Calculated properties

Task: estimate the DFT (r2SCAN) result for V<sub>14</sub>MoIr [No. 123].
Answer: Poisson's ratio 0.39, mass density 7.77 g/cm³ and bulk modulus −V(∂P/∂V) 201 GPa